Calculated properties

Within hybrid DFT (HSE06), the F_O-In_Hf complex in monoclinic hafnium dioxide is found to have an E_b (energy released on pairing) for F_O^+ + In_Hf^0 -> (F_O-In_Hf)^+ of 0.30 eV, an E_b (energy released on pairing) for F_O^+ + In_Hf^- -> (F_O-In_Hf)^0 of 0.55 eV and an E_b (energy released on pairing) for F_O^- + In_Hf^- -> (F_O-In_Hf)^2- of 1.24 eV. The N_Se-N_Se complex in sphalerite zinc(II) selenide was studied in DFT (r2SCAN), where its E_b (energy released on pairing) for N_Se^- + N_Se^- -> (N_Se-N_Se)^2- equals -0.55 eV. Within hybrid DFT (HSE06), the V_O-V_O complex in disilicon dinitride oxide (Cmc21) is found to have an E_b (energy released on pairing) for Fermi level in the middle of the gap of 0.13 eV, an E_b (energy released on pairing) for Fermi level at the conduction band minimum of -0.19 eV and an E_b (energy released on pairing) for neutral defects of 0.13 eV. Si on C's site next to interstitial N in 4H-SiC (P63mc) was studied in hybrid DFT (HSE06) (remark: Si_C–N_i(+3) can rearrange into a lower defect; Si_C–N_i can rearrange into a lower defect; N_i can rearrange into a lower defect), where its E_b (energy released on pairing) for Fermi level at the valence band maximum equals 2.98 eV. Within DFT (r2SCAN), the Mo_W-N_Se complex in 2H-tungsten diselenide is found to have an E_b (energy released on pairing) for Mo_W^0 + N_Se^0 -> (Mo_W-N_Se)^0 of -0.10 eV and an E_b (energy released on pairing) for Mo_W^0 + N_Se^- -> (Mo_W-N_Se)^- of -0.11 eV. Within hybrid DFT (HSE06), the P_Si-H_i complex in zircon-type ZrSiO4 (remark: some electrons of P_Si(-3) may be the host's own) is found to have an E_b (energy released on pairing) for Fermi level at the host's own trapped electron's level of -0.15 eV. Within hybrid DFT (HSE06), Be on Ga's site next to F on O's site in beta-Ga2O3 (C2/m) is found to have an E_b (energy released on pairing) for Be_Ga^0 + F_O^+ -> (Be_Ga-F_O)^+ of 0.40 eV and an E_b (energy released on pairing) for Be_Ga^- + F_O^+ -> (Be_Ga-F_O)^0 of 1.13 eV. The Mg_B-V_B complex in hexagonal boron nitride was studied in PBE0 (remark: Mg_B–v_B(0) can rearrange into a lower defect; Mg_B–v_B(0) has rearranged away from the named sites; Mg_B–v_B can rearrange into a lower defect; v_B can rearrange into a lower defect), where its E_b (energy released on pairing) for Mg_B^0 + V_B^0 -> (Mg_B-V_B)^0 equals 3.37 eV. Within hybrid DFT (HSE06), the Al_Ge-Hf_Ge complex in α-quartz germanium oxide (remark: the host may rearrange around Al_Ge–Hf_Ge(+1)) is found to have an E_b (energy released on pairing) for Al_Ge^+ + Hf_Ge^0 -> (Al_Ge-Hf_Ge)^+ of 0.08 eV. The Cd_Ga-Mg_Ga complex in hexagonal gallium(III) nitride was studied in DFT (r2SCAN), where its E_b (energy released on pairing) for Cd_Ga^0 + Mg_Ga^- -> (Cd_Ga-Mg_Ga)^- equals 0.03 eV and its E_b (energy released on pairing) for Cd_Ga^- + Mg_Ga^- -> (Cd_Ga-Mg_Ga)^2- equals -0.49 eV. The Si_Sc-Si_Sc complex in cubic scandium(III) oxide was studied in hybrid DFT (HSE06) (remark: the host may rearrange around Si_Sc–Si_Sc(+4)), where its E_b (energy released on pairing) for Fermi level at the host's own trapped hole's level equals 0.89 eV. Within DFT (r2SCAN), Zn on Si's site next to interstitial Li in diamond cubic Si (Fd-3m) is found to have an E_b (energy released on pairing) for Zn_Si^- + Li_i^+ -> (Zn_Si-Li_i)^0 of 0.80 eV and an E_b (energy released on pairing) for Zn_Si^2- + Li_i^+ -> (Zn_Si-Li_i)^- of 1.12 eV.